{"compound": "Ca2Tb3GaSi2", "space_group": "Cmcm", "method": "r²SCAN", "cell volume (32 atoms) [Å³]": 837.8}
{"compound": "TiZnCu2S2Se2", "space_group": "Fmm2", "method": "HSE06", "cell volume (Z = 4) [Å³]": 662.9, "volume per atom [Å³]": 20.71}
{"compound": "TiMn2NiO6", "space_group": "R-3", "method": "r2SCAN+U", "cell volume (hexagonal axes) [Å³]": 612.0, "number of atoms in the cell": 60}
{"compound": "HfPbO4", "space_group": "P-421m", "method": "r²SCAN", "cell volume [Å³]": 159.7, "number of formula units Z": 2, "volume per atom [Å³]": 13.31}
{"compound": "AlAuY", "space_group": "F-43m", "method": "MACE-MPA-0 (machine-learned potential)", "cell volume [Å³]": 294.0, "number of formula units Z": 4}
{"compound": "Ta4ZnB", "space_group": "P4/nbm", "method": "r²SCAN", "cell volume [Å³]": 180.2, "number of formula units Z": 2}
{"compound": "HgLiAsO4", "space_group": "Pnma", "method": "r²SCAN", "cell volume [Å³]": 364.6, "number of formula units Z": 4}
{"compound": "RbNaSe", "space_group": "P4/nmm", "method": "PBEsol", "cell volume [Å³]": 199.0, "number of atoms in the cell": 6}
{"compound": "GaInP2", "space_group": "Pmn21", "method": "PET-MAD-S 1.6 (machine-learned potential)", "cell volume [Å³]": 183.0, "number of formula units Z": 2}
{"compound": "BNO4", "space_group": "I-4", "method": "PBEsol", "cell volume [Å³]": 96.72, "number of formula units Z": 2}
{"compound": "InY3O6", "space_group": "R-3", "method": "r²SCAN", "cell volume (hexagonal axes) [Å³]": 868.8, "number of atoms in the cell": 60, "volume per atom [Å³]": 14.48}
{"compound": "Sc2PN", "space_group": "P4/mmm", "method": "HSE06", "cell volume (4 atoms) [Å³]": 60.60}
{"compound": "Tl6TeO6", "space_group": "R-3", "method": "r²SCAN", "cell volume (hexagonal axes) [Å³]": 759.7, "number of formula units Z": 3}
{"compound": "La2C2IBr", "space_group": "Cm", "method": "PBE+D3(BJ)", "cell volume [Å³]": 315.4, "number of formula units Z": 2}
{"compound": "AlScO3", "space_group": "Pm-3m", "method": "LDA", "cell volume [Å³]": 45.18, "number of formula units Z": 1}
{"compound": "ordered Cd0.8Zn0.2O", "space_group": "R3m", "method": "r²SCAN", "cell volume (hexagonal axes, 30 atoms) [Å³]": 460.2, "volume per atom [Å³]": 15.34}